DFT results

| compound | symmetry | theory | result |
|---|---|---|---|
| AgZnInTe3 | Cm | DFT-HSE06 | unit-cell volume 388.2 Å³; number of formula units Z 2 |
| Hf2Au3 | P4/nmm | DFT-r2SCAN | unit-cell volume (Z = 2) 187.2 Å³; volume per atom 18.72 Å³ |